Computed values

Task: estimate the r2SCAN+rVV10 result for C<sub>11</sub>H<sub>16</sub>Cu<sub>3</sub>N<sub>6</sub>OS<sub>3</sub> (space group P-1).
Answer: effective density of states in the valence band at room temperature 4.2e+20 cm^-3 and energy separation to the next valence band of the same spin 0.29 eV

Q: What does r2SCAN+rVV10 give for ZrTiSn2Te8 (space group Cm)?
A: The formation enthalpy is -0.55 eV atom⁻¹.

Task: estimate the r2SCAN+rVV10 result for TlKRb<sub>2</sub>Cl<sub>6</sub> (space group P2<sub>1</sub>/c).
Answer: Rb-site V<sub>zz</sub> -1.80 ×10²¹ V/m², η<sub>Q</sub>(Rb) 0.21, magnitude of the Rb quadrupole coupling constant 5.82 MHz, highest Rb NQR frequency 2.93 MHz, K-site V<sub>zz</sub> 0.49 ×10²¹ V/m² and η<sub>Q</sub>(K) 0.37

Q: What does r2SCAN+rVV10 give for SnLa<sub>6</sub>Te<sub>5</sub> (space group C2/m)?
A: The per-atom electron population of the occupied La(5d) states is 2.1, the per-atom electron population of the occupied La(4f) states is 0.2, the lanthanum 4f band centre (filled states only, Fermi level at zero) is -1.97 eV, the per-atom electron population of the occupied Sn(5s) states is 1.3, the tin 5s band centre (filled states only, Fermi level at zero) is -7.12 eV and the per-atom electron population of the occupied Sn(5p) states is 3.0.

Q: What does r2SCAN and HSE06 give for GdSO<sub>4</sub>Cl (space group P2<sub>1</sub>/c)?
A: The maximum polar-mode LO frequency ω<sub>LO</sub> is 1330 cm-1.

Q: What does r2SCAN meta-GGA give for In<sub>2</sub>Ir<sub>3</sub>Zr<sub>2</sub> (space group R-3m)?
A: The 4d-projected local density of states at the Fermi level per eV per zirconium atom is 0.24, the 5d-projected local density of states at the Fermi level per eV per iridium atom is 0.21, the 5s-projected local density of states at the Fermi level per eV per indium atom is 0.037 and the 5p-projected local density of states at the Fermi level per eV per indium atom is 0.17.

Task: estimate the r2SCAN+U result for Al<sub>2</sub>CuO<sub>4</sub> (space group I4<sub>1</sub>/amd).
Answer: net magnetic moment μ 0.00 μ_B/atom

Task: estimate the r2SCAN with hybrid band edges result for amorphous Hf2Lu2O7 on GaN (remark: a learned potential made the glass).
Answer: hole barrier height 1.087 eV

Q: What does r2SCAN+rVV10 give for tetragonal CeRu2Ge2 (space group I4/mmm, tetragonal)?
A: The largest local moment is 0.88 μ_B, the μ_0M_s is 0.12 T, the unsigned degree of spin polarisation at E<sub>F</sub> is 32 % and the ferromagnetic stabilization energy relative to the lowest competing magnetic order is 13 meV per magnetic atom.
In experiments on it, the ordered moment is 1.98 μB (for Ce) and the saturation moment per atom is 0.38 μB (ThCr2Si2 type, spontaneous moment, approximate).

Task: estimate the r2SCAN+rVV10 result for N substituting for O (next to 3 Ga) in ZnGa2GeO6 (space group P-3m1) (1 in 24).
Answer: total magnetization of the cell 1 μ_B and maximum spin magnetic moment on a single atom 0.185 μ_B

Task: estimate the r2SCAN meta-GGA result for Zn<sub>2</sub>TlKP<sub>2</sub> (space group P-3m1) (lattice fixed to that of RbTlZn<sub>2</sub>P<sub>2</sub>).
Answer: VRH shear modulus G 26.35 GPa, Young's modulus (Voigt–Reuss–Hill average) 64.50 GPa, elastic modulus C<sub>11</sub> 117.0 GPa, elastic modulus C<sub>12</sub> 35.67 GPa and elastic modulus C<sub>13</sub> 9.84 GPa

Task: estimate the r2SCAN+rVV10 with HSE06 band edges result for R-3m Sr<sub>2</sub>NBr(0001) covered by Pm-3m KMgF<sub>3</sub>(100), coincidence cell 2.
Answer: valence-band offset (KMgF<sub>3</sub> minus Sr<sub>2</sub>NBr) -3.29 eV and conduction-band offset (KMgF<sub>3</sub> minus Sr<sub>2</sub>NBr) 3.63 eV

Q: What does sX-LDA give for Sc<sub>2</sub>Ba<sub>2</sub>Si<sub>2</sub>O (space group I4/mmm)?
A: The theoretical E<sub>gap</sub> is 0.00 eV.

Task: estimate the DFT (PBEsol) result for ZrCu6Al (space group P4/mmm).
Answer: formation enthalpy -0.06 eV atom⁻¹

Task: estimate the r2SCAN meta-GGA result for AlGa<sub>4</sub>RhY (space group P4/mmm).
Answer: Y-site V<sub>zz</sub> -2.25 ×10²¹ V/m², η<sub>Q</sub>(Y) 0.00, Ga-site V<sub>zz</sub> 12.6 ×10²¹ V/m², η<sub>Q</sub>(Ga) 0.36, magnitude of the Ga quadrupole coupling constant 52.0 MHz and highest Ga NQR frequency 26.5 MHz

Task: estimate the r2SCAN meta-GGA result for BaBiO2I (space group Cmcm) (at 600 K).
Answer: frequency at which the normalised accumulated lattice thermal conductivity reaches 50% 41 cm-1 and frequency at which the normalised accumulated lattice thermal conductivity reaches 90% 321 cm-1

Task: estimate the r2SCAN+U and HSE06 result for V<sub>2</sub>Co<sub>2</sub>MgO<sub>8</sub> (space group C2/m).
Answer: high-frequency relative permittivity 4.17, ionic part of the relative permittivity 5.26, index of refraction 2.04, birefringence 0.137, reflectivity below the band gap 0.117 and electronic part of the polarisability (α<sub>el</sub>) 17.5 Å³ per formula unit

Task: estimate the r2SCAN meta-GGA result for Cu<sub>2</sub>CeLaGe<sub>2</sub> (space group P-3m1).
Answer: on-site magnetic moment m_Ce 0.97 μ_B

Task: estimate the the RPA on formation and cohesion (on r2SCAN's orbitals) result for Na<sub>6</sub>OTe<sub>2</sub> (space group Fm-3m).
Answer: RPA-calculated E<sub>form</sub> -1.18 eV atom⁻¹ and cohesive energy E<sub>coh</sub> from ACFDT-RPA 2.62 eV atom⁻¹

Q: What does r2SCAN+D3(BJ)+SOC give for a two-dimensional structure of PtSn<sub>2</sub>NbS<sub>8</sub> (space group P2/m) (2 ML)?
A: The cleaving energy is 0.32 J m⁻².

Q: What does r2SCAN meta-GGA give for YbCeS<sub>3</sub> (space group Cmcm)?
A: The 5d-projected local density of states at the Fermi level per eV per cerium atom is 0.068, the 4f-projected local density of states at the Fermi level per eV per cerium atom is 4.28, the 5d-projected local density of states at the Fermi level per eV per ytterbium atom is 0.049, the 4f-projected local density of states at the Fermi level per eV per ytterbium atom is 3.20 and the 3p-projected local density of states at the Fermi level per eV per sulfur atom is 0.10.

Q: What does r2SCAN meta-GGA give for the (010) surface of Li3NbO4 (space group P2/c) (ending in Li over LiO2)?
A: The occupied surface-state energy referenced to the valence band top is 0.11 eV and the isotropic surface stress f (tensile positive) is -0.6 N/m.

Task: estimate the r2SCAN+rVV10 result for ScSCl (space group Pmmn).
Answer: area-normalized exfoliation energy 14.4 meV/Å²

Q: What does HSE06 hybrid DFT give for CsIBr<sub>2</sub>(11-20) surface (space group R-3m) (film 12.8 angstroms in thickness)?
A: The average nearest-neighbour interatomic distance is 2.975 Å, the distance between the top and bottom atomic planes of the slab is 10.42 Å and the shortest interatomic contact is 2.698 Å.